Computed values

Ba4 Nb3 O12 (0001) surface (P63mc, no. 186), terminated by Ba over 3 O and Nb and, on the other side, terminated by Ba over 3 O / r2SCAN meta-GGA / mean E_surf: 0.48 J m⁻² / average isotropic surface stress (positive = tensile): 0.2 N/m
BaAg2GeSeS3 (P1), (1-11) surface, ending in 2 S over BaAg2Ge and, on the other side, ending in SeS over BaAg2Ge / r2SCAN+rVV10 / mean E_surf: 0.52 J m⁻² / average isotropic surface stress (positive = tensile): 1.3 N/m
LiGe (I41/a), (101) surface, ending in half a plane of Li over Ge and 2 Li and, on the other side, ending in half a plane of Li over Li, Ge and Ge / r2SCAN meta-GGA / mean E_surf: 0.69 J m⁻² / average isotropic surface stress (positive = tensile): 0.6 N/m
B7 Cr1 Ho3 (001) surface (Cmcm, no. 63), terminated by Ho over B and, on the other side, terminated by B over B and HoCrB / r2SCAN meta-GGA / mean E_surf: 2.57 J m⁻² / average isotropic surface stress (positive = tensile): 1.9 N/m
N1 S1 Y2 (10-11) surface (R-3m, no. 166), terminated by a half-occupied layer of Y over S and, on the other side, terminated by a half-occupied layer of Y over N / r2SCAN meta-GGA / mean E_surf: 1.47 J m⁻² / average isotropic surface stress (positive = tensile): 0.8 N/m
Bi1 Mg2 Mn1 O6 (0001) surface (R3, no. 146), terminated by Mg over 3 O and Mn and, on the other side, terminated by Bi over 3 O / r2SCAN meta-GGA / mean E_surf: 0.58 J m⁻² / average isotropic surface stress (positive = tensile): 1.8 N/m
Ge1 Mn5 (110) surface (Cmmm, no. 65), terminated by Mn over Mn and Ge and, on the other side, terminated by Mn over Mn, Mn and Ge / r2SCAN meta-GGA / mean E_surf: 1.70 J m⁻² / average isotropic surface stress (positive = tensile): 0.6 N/m
type-I clathrate Ba4Au3Si20 (100) surface, terminated by 2 Si over 4 Si and, on the other side, terminated by 2 Si over BaAu and 4 Si / r2SCAN meta-GGA / mean E_surf: 1.11 J m⁻² / average isotropic surface stress (positive = tensile): -0.1 N/m
Co1 Sc2 (110) surface (I4/mcm, no. 140), terminated by 2 Sc over Sc and, on the other side, terminated by Sc over 2 Co / r2SCAN meta-GGA / mean E_surf: 1.45 J m⁻² / average isotropic surface stress (positive = tensile): 1.0 N/m
B4 Ir1 Ru4 Y2 (111) surface (Fmmm, no. 69), terminated by Ru over Y and, on the other side, terminated by Y over B / r2SCAN meta-GGA / mean E_surf: 2.31 J m⁻² / average isotropic surface stress (positive = tensile): 1.0 N/m